[r2SCAN+SOC] orthorhombic potassium rhodanide, holes: thermopower at 600 K for a doping level of 1e+18 cm⁻³ = 713 uV/K, thermopower at 600 K for a doping level of 1e+19 cm⁻³ = 515 uV/K, thermopower at 600 K for a doping level of 1e+20 cm⁻³ = 318 uV/K, thermopower at 600 K for a doping level of 1e+21 cm⁻³ = 131 uV/K